Simulation summary

crystal & symmetry & theory & result \\
\hline
CaAl$_4$O$_7$ & C2/c & DFT-r2SCAN & elastic tensor component C$_{44}$ 64.1 GPa; elastic tensor component C$_{55}$ 56.8 GPa; elastic tensor component C$_{66}$ 37.9 GPa; elastic tensor component C$_{15}$ 16.1 GPa; elastic tensor component C$_{25}$ 5.2 GPa; elastic tensor component C$_{35}$ -9.4 GPa \\
Rb6Sn5I6F10 & C2/m & r²SCAN+rVV10 & elastic tensor component C$_{11}$ 26.5 GPa; elastic tensor component C$_{12}$ 17.0 GPa; elastic tensor component C$_{13}$ 14.8 GPa; elastic tensor component C$_{22}$ 37.5 GPa; elastic tensor component C$_{23}$ 9.9 GPa; elastic tensor component C$_{33}$ 28.5 GPa \\
Sc$_6$Te$_2$Se & C2/m & DFT-r2SCAN & elastic tensor component C$_{46}$ -7.7 GPa \\
Hf$_3$Ir$_2$CuAl$_3$ & P$\bar{6}$2m & DFT-r2SCAN & elastic tensor component C$_{11}$ 279 GPa; elastic tensor component C$_{12}$ 105 GPa; elastic tensor component C$_{13}$ 141 GPa; elastic tensor component C$_{33}$ 201 GPa; elastic tensor component C$_{44}$ 117 GPa \\
Sr2MnRuO6 & I4/m & r²SCAN+U & elastic tensor component C$_{11}$ 295 GPa; elastic tensor component C$_{12}$ 98.0 GPa; elastic tensor component C$_{13}$ 115 GPa; elastic tensor component C$_{33}$ 190 GPa; elastic tensor component C$_{44}$ 76.7 GPa; elastic tensor component C$_{66}$ 96.2 GPa \\
C$_{14}$H$_{12}$CuN$_4$O$_4$ & C2/c & r²SCAN+rVV10 & elastic tensor component C$_{11}$ 113 GPa; elastic tensor component C$_{12}$ 11.3 GPa; elastic tensor component C$_{13}$ 3.5 GPa; elastic tensor component C$_{22}$ 21.1 GPa; elastic tensor component C$_{23}$ 16.7 GPa; elastic tensor component C$_{33}$ 22.8 GPa \\
Mg$_3$Zn$_3$As$_4$ & Cm & DFT-r2SCAN & elastic tensor component C$_{11}$ 94.6 GPa; elastic tensor component C$_{12}$ 25.6 GPa; elastic tensor component C$_{13}$ 30.7 GPa; elastic tensor component C$_{22}$ 112 GPa; elastic tensor component C$_{23}$ 48.6 GPa; elastic tensor component C$_{33}$ 103 GPa \\
α-AgVO$_3$ & C2/c & DFT-r2SCAN & elastic tensor component C$_{11}$ 49.7 GPa; elastic tensor component C$_{12}$ 33.6 GPa; elastic tensor component C$_{13}$ 46.6 GPa; elastic tensor component C$_{22}$ 38.4 GPa; elastic tensor component C$_{23}$ 34.3 GPa; elastic tensor component C$_{33}$ 110 GPa \\
Sc$_6$Os$_7$Al$_{16}$ & Fm$\bar{3}$m & DFT-r2SCAN & elastic tensor component C$_{11}$ 225 GPa; elastic tensor component C$_{12}$ 114 GPa; elastic tensor component C$_{44}$ 116 GPa \\
PtTi$_3$Te$_6$ & R$\bar{3}$ & DFT-r2SCAN & elastic tensor component C$_{15}$ 8.2 GPa \\
BaYCo$_4$P$_4$ & P4/mmm & DFT-r2SCAN & elastic tensor component C$_{11}$ 231 GPa; elastic tensor component C$_{12}$ 29.8 GPa; elastic tensor component C$_{13}$ 71.9 GPa; elastic tensor component C$_{33}$ 144 GPa; elastic tensor component C$_{44}$ 70.6 GPa; elastic tensor component C$_{66}$ 80.8 GPa \\
RbAuBr4 & P21/c & r²SCAN+rVV10 & elastic tensor component C$_{44}$ 11.1 GPa; elastic tensor component C$_{55}$ 5.7 GPa; elastic tensor component C$_{66}$ 7.2 GPa; elastic tensor component C$_{15}$ 1.4 GPa; elastic tensor component C$_{25}$ -1.2 GPa; elastic tensor component C$_{35}$ -0.8 GPa \\